DFT results

With PBEsol+DMFT, we obtain for orthorhombic CoAu₂CuSn₂ (No. 71) (ε_[100] = +1.5%, uniaxial) (remark: not the ground state) an electronic specific-heat coefficient γ of 18.450 mJ/(mol K²).
Calculations on cubic RuSn (No. 221) (in the RuAl lattice) with PBEsol+DMFT yield an electronic specific-heat coefficient γ of 1.668 mJ/(mol K²).
Calculations on the (11-20) face of trigonal TiVN (No. 156) (thickness t = 4.3 Å) with PBEsol+DMFT yield an electronic specific-heat coefficient γ of 7.086 mJ/(mol K²).
Calculations on delta′-Ti2N (I41/amd) with PBEsol+DMFT yield an electronic specific-heat coefficient γ of 3.768 mJ/(mol K²).